DFT results

r²SCAN predicts that AuCoZn2 (P4/mmm) has a states at Fermi level with spin-orbit coupling of 0.30 per eV per atom.
r²SCAN+rVV10 gives GeSc2Te4 (C2/m) a formation energy of -1.00 eV/atom.
PBEsol, for the best-conducting or the mean polarisation predicts that Y3MgAl (Cmcm) (wavelength: 555, thickness: 200) (remark: above a zero of ε1 at 0.71 eV that is too damped to count) has an energy of the lowest plasmon for the best-conducting or the mean polarisation of 12.00 eV.
r²SCAN+rVV10 gives Br2Cl3Rb5 (C2/m) a distance to the next valence band of 0.01 eV.
r²SCAN predicts that AlLa2Pt (Amm2) has an interband ε2 (3 eV) of 8.0 and an interband ε2 (5 eV) of 6.6.
r²SCAN+rVV10 predicts that the (001) facet of CrH16C8O2Br2 (P-1) (outermost layer half a layer of H, subsurface half a layer of H and C, from the bulk band edges) has a surface ionization energy of 2.93 eV.
r²SCAN+rVV10 gives CsNaTiS3 (C2/c) a gap slope with pressure of -49.4 meV/GPa, a theoretical gap slope with log volume of 1.69 eV, a theoretical least direct gap slope with log volume of 1.69 eV and a hydrostatic bulk modulus of 34.2 GPa.
r²SCAN+rVV10 predicts that BiF5 (C2/c) has an elastic constant (C44) of 12.6 GPa, an elastic constant (C55) of 18.1 GPa, an elastic constant (C66) of 9.4 GPa, an elastic constant (C15) of -5.1 GPa, an elastic constant (C25) of 2.4 GPa and an elastic constant (C35) of -21.2 GPa.
r²SCAN+rVV10 with HSE06 band edges gives a native W interstitial in tungstenite (S2W) (P6_3/mmc) (at the chemical potential limit most favorable to the defect) (remark: further charges may be stable) a formation energy with Fermi level at valence band top (charge +4) of 2.51 eV, a formation energy with Fermi level at valence band top (charge +3) of 2.07 eV, a formation energy with Fermi level at valence band top (charge +2) of 2.01 eV, a formation energy with Fermi level at valence band top (charge +1) of 2.83 eV and a formation energy with Fermi level at valence band top (charge 0) of 3.89 eV.
r²SCAN gives Ca2ZrTiO6 (P21/c) a field gradient Vzz (Ca) of -2.28 ×10²¹ V/m², a field gradient's asymmetry (Ca) of 0.11, a quadrupole coupling size (Ca) of 2.25 MHz, a highest NQR line (Ca) of 0.481 MHz, a field gradient Vzz (Zr) of 1.70 ×10²¹ V/m² and a field gradient's asymmetry (Zr) of 0.94.
r²SCAN+rVV10 gives Pm-3m RbCaF3(100) on Pm-3m KHgF3(100), fit 2 a work of separation of 0.979 J/m², a shortest distance across of 2.41 Å and an interface dipole of -0.609 eV.
r²SCAN gives BiNiSb (Pmn2_1) a colour CIELAB (L*) of 84, a colour CIELAB (a*) of -1, a colour CIELAB (b*) of 0.00 and a colour CIELAB (C*) of 1.
r²SCAN predicts that HgS4Zn3 (P-43m) has a nearest neighbours (Zn–S) of 2.35 Å and a nearest neighbours (Hg–S) of 2.53 Å.
r²SCAN gives Cu5Ni5Sr2 (Pmmm) a shear modulus of 53.2 GPa, a Young's modulus of 138 GPa, a Poisson ratio of 0.30, a density of 7.41 g/cm³, a hydrostatic bulk modulus of 112 GPa and a universal anisotropy index of 0.15.
LC-ωPBE predicts that Hf2N2S (Immm) has a theoretical smallest direct gap of 8.343 eV.
r²SCAN predicts that Pt2Cu9Au (P4/mmm) has an interband ε2 (0.5 eV) of 37, an interband ε2 (0.75 eV) of 49, an interband ε2 (1 eV) of 45, an interband ε2 (1.25 eV) of 27, an interband ε2 (1.5 eV) of 22 and an interband ε2 (2 eV) of 16.
r²SCAN predicts that the (101) facet of DyGeNi (Pnma) (non-spin-polarized) has a surface energy of 1.19 J/m2.
r²SCAN predicts that B2 YCd (Pm-3m) has a states at the Fermi level per eV per atom of its element (Y 4d) of 1.30 and a states at the Fermi level per eV per atom of its element (Cd 4d) of 0.021.
r²SCAN gives GeRh4Zn5 (C2/m) a width of hyperbolic range of 0.00 eV and a mean interband ε2 from 800 to 2500 nm of 30.
r²SCAN predicts that V3B2 on AlGaN2(10-10) has an interface energy of 2.23 J/m².
G0W0@r²SCAN (with r²SCAN's spin-orbit coupling added) predicts that GeS4Sn (I-42m) has a theoretical least direct gap by G0W0 with spin-orbit coupling of 2.70 eV and a theoretical excess of the least direct gap over the band gap by G0W0 with spin-orbit coupling of 0.26 eV.
SCAN+rVV10 predicts that Mo3S7SnTe (P3m1) has a density of states within about 0.4 eV of the Fermi level of 0.079 states/eV per atom.
r²SCAN predicts that FePt4 (I4/m) has a magnetic moment of 0.96 μB/atom.
r²SCAN gives NaO3TiTl (C2/c) a r2SCAN gap without the coupling of 3.27 eV.